First-principles data

In the lab, InGaO3 (β-Ga2O3 type, C2/m) shows a band gap of 3.3 eV (approximate).
Q: What does r²SCAN+D4 give for InGaO$_3$ II?
A: The theoretical band gap is 2.17 eV.

Q: What does HSE06+D3 give for BaCdPo$_2$ in #62?
A: The theoretical band gap is 1.07 eV.

Q: What does DFT-LDA give for ordered In$_{0.375}$Ga$_{0.625}$N in #156?
A: The theoretical band gap is 0.37 eV.

Q: What does HSE give for C10H6AgNO2 in P-1?
A: The theoretical band gap is 3.02 eV.

Q: What does HSE give for V$_2$MoCu in #123?
A: The theoretical band gap is 0.00 eV.

Task: estimate the HSE result for Bi$_7$ScTi$_6$O$_{24}$ in #1.
Answer: theoretical band gap 3.58 eV

Task: estimate the r²SCAN result for Ba2Zn17 in R-3m.
Answer: theoretical band gap 0.00 eV

Q: What does HSE give for CsGeAsCl6 in P312?
A: The theoretical band gap is 3.85 eV.

Q: What does r²SCAN+U give for Th$_2$PuO$_6$ in #164?
A: The theoretical band gap is 1.88 eV.

As measured, BaBi2Nb2O9 (I4/mmm) has a band gap of 3.3 eV (tetragonal).
Task: estimate the G0W0 with spin-orbit coupling result for BaBi2Nb2O9 in I4/mmm.
Answer: theoretical band gap 2.93 eV

Q: What does DFT-LDA give for Cs2HgClBr3 in Immm?
A: The theoretical band gap is 0.96 eV.

Q: What does r²SCAN+rVV10 give for C$_{15}$H$_{20}$O$_3$ in #9?
A: The theoretical band gap is 3.94 eV.